Calculated properties

Task: estimate the r²SCAN result for Pt9AuSn2 (P4/mmm).
Answer: reflectivity at 450 nm 56 %, reflectivity at 550 nm 65 %, reflectivity at 633 nm 67 % and reflectivity at 650 nm 67 %

Task: estimate the r2SCAN with HSE06 band edges result for a Bi vacancy in KBi$_2$CuS$_4$ (No. 36) (Wyckoff position 4a (0, 0.35, 0.21)) (remark: further charges may be stable).
Answer: transition level ε(+1/−2) measured from the VBM 0.42 eV, transition level ε(+1/−2) measured down from the CBM 1.08 eV, transition level ε(−2/−3) measured from the VBM 0.48 eV and transition level ε(−2/−3) measured down from the CBM 1.02 eV

Task: estimate the r²SCAN result for YMgIn (No. 194).
Answer: lightness (L*) 81, a* 2, yellowness (b*) -3 and CIELAB chroma 3

Q: What does r2SCAN+U give for Hg3MoO6 (Ia-3)?
A: The modulus of rigidity (G) is 23 GPa and the E-modulus is 56 GPa.

Task: estimate the Boltzmann equation in r2SCAN result for Cu$_{10}$Mn$_3$S$_8$ (No. 9) (temperature: 300) (remark: without scattering by spins).
Answer: average κ$_L$ at 300 K (BTE, r2SCAN) 1.00 W/(m·K)

Task: estimate the r2SCAN+rVV10 result for Cr (110) deposited on NiGe (210) (MnP type).
Answer: ideal work of separation 3.17 J/m², W$_{ad}$ (capped at 2γ_metal) 3.17 J/m², wetting angle θ 89 deg and interfacial separation 1.89 Å

Q: What does r2SCAN with HSE06 band edges give for Hf$_3$Ba on top of amorphous ZrO$_2$ (remark: a learned potential made the glass; doubtful)?
A: The Schottky barrier Φ$_p$ is 4.34 eV.

Q: What does r²SCAN give for Ta6CoRh5 (Immm)?
A: The cobalt electric field gradient (V$_{zz}$) is -0.94 ×10²¹ V/m², the electric field gradient asymmetry η at the cobalt nucleus is 0.37, the size of the Co NMR quadrupolar coupling C$_Q$ is 9.57 MHz and the highest ν$_{NQR}$(Co) is 2.02 MHz.

Q: What does r2SCAN+rVV10 give for Ba$_8$RhAs$_3$Cl$_4$ (No. 166)?
A: The barium 5p occupation number per atom is 6.0, the band center ε_5p − E$_{VBM}$ of occupied Ba states is -12.87 eV, the rhodium 4d occupation number per atom is 9.2, the band center ε_4d − E$_{VBM}$ of occupied Rh states is -0.49 eV, the arsenic 4s occupation number per atom is 1.8 and the band center ε_4s − E$_{VBM}$ of occupied As states is -8.32 eV.

Q: What does PET-MAD-S 1.6 (machine-learned potential) give for CaLi$_2$InS$_4$ (No. 121) (remark: doubtful: the cell is unstable against strain in DFT)?
A: The C11 is 63.16 GPa, the C12 is 61.60 GPa, the C13 is 30.77 GPa, the C33 is 30.66 GPa and the C44 is 3.80 GPa.

Q: What does r²SCAN give for AlBN$_2$ (No. 156) (+4.5% shear deformation between [11-20] and [1-100])?
A: The calculated minimum direct energy gap is 5.485 eV.

Task: estimate the r²SCAN result for Y$_3$Co$_4$Ga$_4$ (No. 217).
Answer: g(E$_F$) 0.66 per eV per atom